intermetallic Mg$_{2}$La$_{3}$Sn in Cmmm by PBEsol → unit-cell volume 354.1 Å³, number of formula units Z 2, volume per atom 29.51 Å³
LaY4P5 in R-3m by SevenNet-0 (machine-learned potential) → unit-cell volume (hexagonal axes, Z = 3) 712.9 Å³